P4/mmm FePt(101) on P63/mmc Ti(10-11); r2SCAN+rVV10; work of separation 4.90 J/m²; shortest distance across 2.40 Å; contact potential 0.763 eV